DFT results

Formula	Space group	Theory	Result
RbCdGaBr6 (rubidium cadmium gallium bromide)	P312	r²SCAN	conventional cell volume 317.7 Å³; number of formula units Z 1; volume per atom 35.30 Å³
naphthalene (C10H8)	-	r²SCAN+D3(BJ)	unit cell volume 329.8 Å³; number of formula units Z 2; volume per atom 9.162 Å³
Fe5Si2Ge	I4/mmm	PBEsol	unit cell volume (Z = 2) 170.2 Å³
Cs3TeF	Pm-3m	RPBE	volume of the unit cell (5 atoms) 221.3 Å³
MoN	P63/mmc	r²SCAN	unit-cell volume (8 atoms) 79.90 Å³
Ti2V3Mo	R-3m	HSE06	unit cell volume (hexagonal axes) 269.9 Å³; number of formula units Z 3
Pt4Ge3Si3	P-6m2	PBE	conventional cell volume 173.2 Å³; number of atoms in the cell 10
olivine-type Ca2GeS4	-	r²SCAN+rVV10	cell volume 700.8 Å³; number of formula units Z 4